Simulation summary

At the r2SCAN level, amorphous Fe0.67Si0.09B0.24 alloy (remark: a learned potential made the glass) shows a density of 6.92 g/cm³.
According to r²SCAN+rVV10, amorphous Al55Si29Na16 oxide (remark: a learned potential made the glass) has a density of 2.63 g/cm³.
According to r²SCAN+rVV10, KNaBa5Sc4Sn4 [I4mm] has a density of 4.05 g/cm³, an energy above competing phases of 52 meV/atom, a cohesive energy of 3.48 eV/atom and a states at Fermi level of 0.55 per eV per atom.
According to r2SCAN, Co5Ge [C2/m] has a density of 9.13 g/cm³, a cohesive energy of 4.56 eV/atom and a states at Fermi level of 0.708 per eV per atom.